DFT results

HfCe2K3S6 in C2/m by r²SCAN+rVV10 -> magnitude of m_s(Ce) with SOC 1.02 μB
Fe4MnTa in F-43m by r²SCAN -> magnitude of m_s(Ta) with SOC 0.78 μB, magnitude of m_s(Mn) with SOC 3.61 μB, magnitude of m_s(Fe) with SOC 2.50 μB, net spin magnetic moment including spin–orbit interaction 11.98 μB per formula unit